Crystal  Space group  Functional  Result
Cu₃BSe₄  I4̄2m, tetragonal  r2SCANh  net spin moment 0.0 μB per atom
Zr₂RhIrGeTe  Pmm2, orthorhombic  Meep, on r2SCAN with the gap of HSE06  ER of the wire-grid polarizer (WGP) at 365 nm 52.2 dB; wire grid polarizer transmission (365 nm) 55 %